First-principles data

At the r²SCAN+rVV10 level, C₆H₁₄Cl₄N₄ (Pnnm) shows a nearest neighbours (H–N) of 1.04 Å, a nearest neighbours (C–H) of 1.08 Å, a nearest neighbours (C–C) of 1.38 Å and a nearest neighbours (H–Cl) of 2.01 Å.